Computed values

crystal  symmetry  method  result
hexagonal In3Pd2PtZr3  P-62m  PBEsol  unit-cell volume (9 atoms) 171.7 Å³
rhombohedral Cs3NbSe3Te  R3m  MACE-MPA-0 (machine-learned potential)  unit-cell volume (hexagonal axes) 1049 Å³; number of atoms in the cell 24
beta-ClHOZn  -  r2SCAN+rVV10  unit-cell volume 425.9 Å³; number of atoms in the cell 32; volume per atom 13.31 Å³
tetragonal ordered KBr0.5I0.5  P4/mmm  PBEsol+D3  unit-cell volume (4 atoms) 151.8 Å³
tetragonal ordered Hg0.8Cd0.2Te  I-4  r2SCAN+rVV10  unit-cell volume (20 atoms) 694.4 Å³
tetragonal Cr4Fe  I4/m  r2SCAN  unit-cell volume 112.8 Å³; number of formula units Z 2
wurtzite ZnTe  P63mc  MACE-MPA-0 (machine-learned potential)  unit-cell volume (Z = 2) 119.7 Å³
trigonal Ba3Se2Te  P-3m1  LDA  unit-cell volume 218.0 Å³; number of atoms in the cell 6
α-CsI3Sn  Pm-3m  PBEsol  unit-cell volume 233.5 Å³; number of formula units Z 1
tetragonal OPb2Se  P4/nmm  PBEsol  unit-cell volume (8 atoms) 192.2 Å³
orthorhombic Ge2O8SiSn  Pmmm  SevenNet-l3i5 (machine-learned potential)  unit-cell volume 120.2 Å³; number of formula units Z 1
tetragonal AgAuInSn  I-4m2  r2SCAN-L  unit-cell volume (Z = 2) 172.8 Å³
orthorhombic GeSi3W2  Amm2  PBE  unit-cell volume 169.3 Å³; number of formula units Z 2; volume per atom 14.11 Å³
AlNbO3  P-62m  r2SCAN  unit-cell volume (Z = 6) 315.3 Å³
hexagonal Ag3LaSi2  P6/mmm  PET-MAD-S 1.6 (machine-learned potential)  unit-cell volume 118.3 Å³; number of atoms in the cell 6; volume per atom 19.71 Å³
orthorhombic Ca2MoNiO6  Cmc21  r2SCAN+U  unit-cell volume 620.4 Å³; number of formula units Z 4